[r²SCAN] InZn₂Mg₃ [P4/mmm]: energy above the convex hull = 64 meV atom⁻¹, cohesive energy = 1.83 eV atom⁻¹, density of states at the Fermi level = 0.33 per eV per atom, Sommerfeld constant without mass enhancement = 4.62 mJ/(mol K²), density ρ = 4.59 g cm⁻³